Simulation summary

PBEsol gives an arsenic atom occupying a silicon lattice site (site 2 of 2) in ordered Pt2Ge0.2Si0.8 (P-1) (sublattice concentration 1/8) an electronic density of states near the Fermi level (within about 0.4 eV) of 0.253 states/eV per atom.

HSE03 gives a manganese atom occupying a hafnium lattice site in hafnium tantalum niobium carbide (Hf2Ta3Nb3C8) (C2/m) (sublattice concentration 1/4) an electronic density of states near the Fermi level (within about 0.4 eV) of 0.290 states/eV per atom, a spin polarization P close to the Fermi level of 8.19 %, a total spin magnetic moment of the cell of 4.209 μB and a max. atomic spin moment m_s of 3.939 μB.

PBEsol predicts that Cr2Co2SiGe (P-3m1) (superlattice, 4/4 stacking) has an electronic density of states near the Fermi level (within about 0.4 eV) of 1.086 states/eV per atom, a spin polarization P close to the Fermi level of 24.70 % and a max. atomic spin moment m_s of 1.695 μB.

rVV10 gives Hf2NbSnS8 (P2/m) (+2% uniaxial strain along [001], other dimensions held) an electronic density of states near the Fermi level (within about 0.4 eV) of 0.275 states/eV per atom, a strain-induced change in total energy of 2.879 meV per atom and a uniaxial stress (tension positive) of 2.077 GPa.